First-principles data

NaMg<sub>6</sub>InO<sub>8</sub> (space group Fm-3m); r²SCANh; calculated bandgap energy 5.29 eV
Ca<sub>5</sub>Al<sub>2</sub>Ge<sub>2</sub>N<sub>8</sub> (space group Pbcn); DFT-HSE06; calculated bandgap energy 3.57 eV
CaLaAgS<sub>3</sub> (space group Cmcm); DFT-r2SCAN (remark: has imaginary modes); wavenumber of the most imaginary phonon mode -29 cm^-1; largest phonon frequency in the Brillouin zone 302 cm^-1; highest zone-center longitudinal optical phonon frequency 302 cm^-1
Pnma YScO3(100) on Fm-3m NaCl(110); r²SCAN+rVV10; ideal work of separation (W<sub>sep</sub>) 0.929 J/m^2; minimum distance across the interface d<sub>min</sub> 2.17 Å; interfacial dipole energy 0.836 eV
CaSb<sub>2</sub>F<sub>12</sub> (space group P-1); r²SCAN+rVV10; first-neighbor distance r(Sb–F) 1.85 Å; first-neighbor distance r(Ca–F) 2.26 Å
TiMn5Al4 (space group P4/mmm); DFT-r2SCAN; 450 nm reflectance 46 %; 550 nm reflectance 50 %; 633 nm reflectance 52 %; 650 nm reflectance 51 %
ordered Na<sub>0.5</sub>Li<sub>0.5</sub>SrCl<sub>3</sub> (space group R3); vdW-DF2; calculated lowest direct bandgap 5.010 eV
Ca2Ir5B4 (space group Fmmm); rev-vdW-DF2; N(E) within ~0.4 eV of E<sub>F</sub> 0.343 states/eV per atom
ordered BaAl<sub>2</sub>Si<sub>1.5</sub>Ge<sub>0.5</sub> (space group P-4m2); DFT-PBEsol; formation enthalpy -0.32 eV atom⁻¹
sulvanite-type Cu3VTe4 (space group P-43m), interstitial Te; r²SCAN+rVV10 with HSE06 band edges (remark: further charges may be stable); transition level ε(2+/+) measured from the VBM 0.29 eV; transition level ε(2+/+) measured down from the CBM 0.80 eV; transition level ε(+/-) measured from the VBM 0.58 eV; transition level ε(+/-) measured down from the CBM 0.52 eV
CaCeCuSe<sub>3</sub> (space group Cmcm); r²SCAN+rVV10; mean atoms-in-molecules (AIM) charge on Ca 1.53 e; mean atoms-in-molecules (AIM) charge on Ce 1.75 e; mean atoms-in-molecules (AIM) charge on Cu 0.27 e; mean atoms-in-molecules (AIM) charge on Se -1.18 e
Y<sub>12</sub>Fe<sub>6</sub>Bi (space group Im-3); DFT-r2SCAN; Fe spin moment magnitude (with SOC) 2.21 Bohr magnetons; total spin moment M<sub>spin</sub> with spin–orbit coupling (SOC) 8.95 μB per formula unit